## ordered IrGa0.2Al0.8 (P4/mmm)
DFT-PBEsol results
density of states within about 0.4 eV of the Fermi level: 0.386 states/eV per atom

## AuPt6W (P4/mmm), neutral antisite Pt on the W sublattice (Pt_W), 32-atom cell
DFT-PBEsol results
density of states within about 0.4 eV of the Fermi level: 0.864 states/eV per atom

## Cu4Ti3 (I4/mmm), Sc-for-Ti substitution (Sc_Ti) (10-fold site), 1 in 15
BEEF-vdW results
density of states within about 0.4 eV of the Fermi level: 0.589 states/eV per atom
spin polarisation near the Fermi level: 2.69 %
net spin moment of the cell: 1.326 μB
largest spin moment on one atom: 0.261 μB

## 2H-Ge
GFN1-xTB (tight binding) results
density of states within about 0.4 eV of the Fermi level: 0.092 states/eV per atom

## PtSnZr2 (Amm2), 1 + 1 superlattice
DFT-PBEsol results
density of states within about 0.4 eV of the Fermi level: 0.941 states/eV per atom
shear modulus (Hill average): 45.00 GPa
Young's modulus (Hill average): 121.3 GPa
highest zone-centre vibration of the computed cell: 233.2 cm⁻¹
Poisson's ratio (Hill average): 0.347
longitudinal speed of sound in a polycrystal: 4.384 km/s

## STi3 (Cmcm)
DFT (LDA) results
density of states within about 0.4 eV of the Fermi level: 0.868 states/eV per atom

## AlCu2Te4Zn (I-42m), Cl-for-Te substitution (Cl_Te), 1 in 16
vdW-DF3-opt1 results
density of states within about 0.4 eV of the Fermi level: 0.390 states/eV per atom

## CuGeP2 (Pmm2)
BEEF-vdW results
density of states within about 0.4 eV of the Fermi level: 0.332 states/eV per atom

## BSn3Zr5 (P6_3/mcm), neutral vacant Zr site (Va_Zr) (17-fold site), 36-atom cell
r2SCAN+SOC results
density of states within about 0.4 eV of the Fermi level: 0.607 states/eV per atom

## ordered TaReS0.5Te3.5 (P3m1), on the lattice of V2Re2STe7
r2SCAN+rVV10 results
density of states within about 0.4 eV of the Fermi level: 0.496 states/eV per atom
spin polarisation near the Fermi level: 15.10 %
largest spin moment on one atom: 0.798 μB

## Cu2FeNi9 (P4/mmm)
DFT-PBEsol results
density of states within about 0.4 eV of the Fermi level: 1.179 states/eV per atom
spin polarisation near the Fermi level: -49.63 %
largest spin moment on one atom: 2.717 μB

## IrO2 (Pa-3), P substituting for O, 1 in 16
DFT-PBEsol results
density of states within about 0.4 eV of the Fermi level: 0.579 states/eV per atom

## O8Ru2TaV (Imm2), -1.2% biaxial strain in the (010) plane
r2SCAN+SOC results
density of states within about 0.4 eV of the Fermi level: 0.416 states/eV per atom

## rock salt CdSe, Pt-for-Cd substitution (Pt_Cd), 1 in 27
DFT-PBEsol results
density of states within about 0.4 eV of the Fermi level: 0.144 states/eV per atom

## Heusler Co2GaV
DFT (LDA) results
density of states within about 0.4 eV of the Fermi level: 0.957 states/eV per atom
spin polarisation near the Fermi level: 22.54 %
largest spin moment on one atom: 0.838 μB

## Bi3La4Te (Cmmm)
r2SCAN+SOC results
density of states within about 0.4 eV of the Fermi level: 0.358 states/eV per atom